Within r²SCAN+U shifted to the HSE06 gap, monoclinic MnV2O6 is found to have a theoretical onset above band gap of 0.17 eV, an onset of direct absorption at 10 per μm of 2.87 eV, a direct absorption at 589 nm of 0.00 per μm and an efficiency of an ideal solar cell 0.5 μm thick by direct absorption of 13.8 %. Within r²SCAN+U shifted to the HSE06 gap, LuCo(CO3)2 in R-3 is found to have a theoretical onset above band gap of 0.49 eV, an onset of direct absorption at 10 per μm of 4.03 eV, a direct absorption at 589 nm of 0.00 per μm and an efficiency of an ideal solar cell 0.5 μm thick by direct absorption of 8.7 %. K2CuGeBr5 in Cmc21 was studied in r²SCAN+rVV10 shifted to the HSE06 gap, where its theoretical onset above band gap equals 0.90 eV, its onset of direct absorption at 10 per μm equals 4.33 eV, its direct absorption at 589 nm equals 0.00 per μm and its efficiency of an ideal solar cell 0.5 μm thick by direct absorption equals 3.3 %. Within r²SCAN+rVV10 shifted to the HSE06 gap, In2S3 in Cm is found to have a theoretical onset above band gap of 0.45 eV, an onset of direct absorption at 10 per μm of 3.04 eV, a direct absorption at 589 nm of 0.00 per μm and an efficiency of an ideal solar cell 0.5 μm thick by direct absorption of 12.1 %.